{"formula": "Sc2CoAl8", "sg": "P4/mmm", "xc": "SCAN", "heat of formation [eV/atom]": -0.49}
{"formula": "Sn4O4TeS3", "sg": "I4mm", "xc": "r²SCAN+D3(BJ)", "heat of formation [eV/atom]": -0.83}